Formula; Space group; Functional; Result
Li2SbAsS4; Imma; r²SCAN shifted to the HSE06 gap; "static index of refraction (electronic only) 3.38; high-frequency dielectric constant 11.4; index of refraction at 589 nm 4.29; long-wavelength refractive-index anisotropy 0.091; birefringence (λ = 589 nm) 0.104; direct absorption edge (α = 1 μm⁻¹) 2.06 eV"
La3AsO6; #36; r2SCAN; "E_above_hull 43 meV/atom; cohesive energy per atom 6.30 eV/atom; ρ 5.75 g/cc"